Calculated properties

orthorhombic Co3Pt3Ni2 (Immm, #71) by LDA => magnetic moment 7.66 μB per formula unit
tetragonal CsLiHgSe2 (I-4m2, #119) by r2SCAN => total spin moment 0.00 μB per formula unit
WTi2O6 (C2) by LDA => magnetic moment per formula unit 0.00 μB
Li4Ta3W4Re3N16 (Amm2) by PBEsol => net magnetic moment 0.00 μB per formula unit
orthorhombic gadolinium manganite by HSE06 => net magnetic moment 3.0 μB per formula unit
tetragonal BaSr2La3Te6 (P-4m2, #115) by PBEsol => net magnetic moment 0.00 μB per formula unit
monoclinic NiPdSi2 (P21/m, #11) by r2SCAN => magnetic moment 0.00 μB/formula unit
SrCoO3 (C2/c) by r²SCAN+U => magnetic moment 0.00 μB/formula unit
orthorhombic LaHfO (Pbcm, #57) by r2SCAN => net moment 0.00 μB/formula unit
YUC2 (R-3m) by r2SCAN => net moment 0.00 μB/formula unit
hexagonal yttrium oxide (Y2O3) (P63/mmc, #194) by r2SCAN => total magnetic moment per formula unit 0.00 μB
FeCo3B2 (Fmm2) by r2SCAN => net moment per formula unit 6.53 μB
orthorhombic MnPtNi6 (Pmm2, #25) by LDA (remark: another spin order may be lower) => net moment 7.10 μB/formula unit
orthorhombic Lu2NiO5 (Pnma, #62) by r²SCAN+U => total spin moment 0.00 μB/formula unit
tetragonal TaW2Pt2 (P4/mmm, #123) by r2SCAN => net moment 0.00 μB/formula unit
monoclinic CsInS2 (C2/c, #15) by HSE06 => magnetic moment 0.00 μB/formula unit
hexagonal HoCo4Ni (P-6m2, #187) by r2SCAN (remark: 4f moments left out) => magnetic moment 6.75 μB per formula unit
monoclinic Sr3GaAlAs4 (C2, #5) by r²SCAN+rVV10 => net magnetic moment 0.00 μB per formula unit
hexagonal Gd2ScH3S3 (P-6m2, #187) by r2SCAN => total spin moment per formula unit 0.00 μB
Cu2CoSbO5 (Cm) by r²SCAN+U+rVV10 (remark: the magnetic order is undecided) => total spin moment per formula unit 0.76 μB
tetragonal Rb2KPu2O7 (I4/mmm, #139) by r2SCAN => total magnetic moment 0.00 μB/formula unit
CsBa2LuS4 (Cmmm) by r²SCAN+rVV10 => net moment 0.00 μB/formula unit
rhombohedral copper(II) sulfide (CuS) (R-3m, #166) by r²SCAN+rVV10 => net moment 0.00 μB/formula unit
triclinic CoGaGeO5 (P-1, #2) by r²SCAN+U => net magnetic moment 0.00 μB/formula unit
orthorhombic YAlSi (Cmcm, #63) by r²SCAN+rVV10 => net magnetic moment 0.00 μB/formula unit
tetragonal Mg2AuF6 (P42/mnm, #136) by r2SCAN => net magnetic moment 0.00 μB per formula unit
trigonal MoMnGaC (P-3m1, #164) by r²SCAN+rVV10 (remark: another spin order may be lower) => net magnetic moment 2.39 μB/formula unit
cubic Zr2RhCu (Fm-3m, #225) by r2SCAN => magnetic moment 0.00 μB per formula unit
hexagonal Co3Rh (P-6m2, #187) by r2SCAN => net magnetic moment 6.2 μB per formula unit
monoclinic CaPbLa2O6 (P21/c, #14) by r2SCAN => total magnetic moment 0.00 μB per formula unit
tetragonal BaCe2ZnS5 (I4/mcm, #140) by r2SCAN => M_tot per f.u. 2.00 Bohr magnetons
monoclinic Zn2TeO5 (C2/c, #15) by HSE06+D3 => total spin moment 0.00 μB per formula unit